{"formula": "PdSe", "sg": "R-3m", "xc": "PET-MAD, harmonic, on a structure that the potential relaxed and DFT didn't", "ratio of the lowest phonon gap's upper edge to its lower (1 if there is no gap) by a learned potential": 1.38, "zero-point energy by a learned potential [meV per atom]": 25.6, "vibrational entropy at 298 K by a learned potential [J/(mol K)]": 78.4}
{"formula": "S5 Sb1 Sc1 Sn1", "sg": "P2_1/m", "xc": "PET-MAD, harmonic, on a structure that the potential relaxed and DFT didn't", "ratio of the lowest phonon gap's upper edge to its lower (1 if there is no gap) by a learned potential": 1, "zero-point energy by a learned potential [meV per atom]": 35.6, "vibrational entropy at 298 K by a learned potential [J/(mol K)]": 250.4}
{"formula": "ScWAs3", "sg": "Cm", "xc": "PET-MAD, harmonic, on a structure that the potential relaxed and DFT didn't", "ratio of the lowest phonon gap's upper edge to its lower (1 if there is no gap) by a learned potential": 1, "zero-point energy by a learned potential [meV per atom]": 31.1, "vibrational entropy at 298 K by a learned potential [J/(mol K)]": 165.0}
{"formula": "Co2Sn2Ge", "sg": "Pmma", "xc": "PET-MAD, harmonic, on a structure that the potential relaxed and DFT didn't", "ratio of the lowest phonon gap's upper edge to its lower (1 if there is no gap) by a learned potential": 1, "zero-point energy by a learned potential [meV per atom]": 30.6, "vibrational entropy at 298 K by a learned potential [J/(mol K)]": 175.0}
{"formula": "HfSnO3", "sg": "Pbam", "xc": "a learned potential, harmonic, on a structure that the potential relaxed and DFT didn't", "ratio of the lowest phonon gap's upper edge to its lower (1 if there is no gap) by a learned potential": 1.03, "zero-point energy by a learned potential [meV per atom]": 54.3, "vibrational entropy at 298 K by a learned potential [J/(mol K)]": 125.5}
{"formula": "Co2RhSb3", "sg": "P63/mmc", "xc": "PET-OMat, harmonic, on a structure that the potential relaxed and DFT didn't", "ratio of the lowest phonon gap's upper edge to its lower (1 if there is no gap) by a learned potential": 1.12, "zero-point energy by a learned potential [meV per atom]": 27.1, "vibrational entropy at 298 K by a learned potential [J/(mol K)]": 217.2}
{"formula": "C2 Nb1 Th1", "sg": "R-3m", "xc": "PET-MAD, harmonic, on a structure that the potential relaxed and DFT didn't", "ratio of the lowest phonon gap's upper edge to its lower (1 if there is no gap) by a learned potential": 1.5, "zero-point energy by a learned potential [meV per atom]": 55.7, "vibrational entropy at 298 K by a learned potential [J/(mol K)]": 94.8}
{"formula": "ScNiAl2", "sg": "Cmcm", "xc": "a learned potential, harmonic, on a structure that the potential relaxed and DFT didn't", "ratio of the lowest phonon gap's upper edge to its lower (1 if there is no gap) by a learned potential": 1.1, "zero-point energy by a learned potential [meV per atom]": 43.3, "vibrational entropy at 298 K by a learned potential [J/(mol K)]": 100.4}
{"formula": "D03 Fe3Al", "xc": "a learned potential, harmonic, on a structure that the potential relaxed and DFT didn't", "ratio of the lowest phonon gap's upper edge to its lower (1 if there is no gap) by a learned potential": 1.1, "zero-point energy by a learned potential [meV per atom]": 42.6, "vibrational entropy at 298 K by a learned potential [J/(mol K)]": 104.0}
{"formula": "Ba1 Ni1 Te3", "sg": "P2_1/m", "xc": "PET-MAD, harmonic, on a structure that the potential relaxed and DFT didn't", "ratio of the lowest phonon gap's upper edge to its lower (1 if there is no gap) by a learned potential": 1.34, "zero-point energy by a learned potential [meV per atom]": 20.3, "vibrational entropy at 298 K by a learned potential [J/(mol K)]": 224.0}
{"formula": "Mo1 Nb2 O6", "sg": "Pbcn", "xc": "PET-MAD, harmonic, on a structure that the potential relaxed and DFT didn't", "ratio of the lowest phonon gap's upper edge to its lower (1 if there is no gap) by a learned potential": 1.02, "zero-point energy by a learned potential [meV per atom]": 63.2, "vibrational entropy at 298 K by a learned potential [J/(mol K)]": 173.7}
{"formula": "Al2 Ga1 In1 O6", "sg": "C2/c", "xc": "a learned potential, harmonic, on a structure that the potential relaxed and DFT didn't", "ratio of the lowest phonon gap's upper edge to its lower (1 if there is no gap) by a learned potential": 1.04, "zero-point energy by a learned potential [meV per atom]": 81.0, "vibrational entropy at 298 K by a learned potential [J/(mol K)]": 159}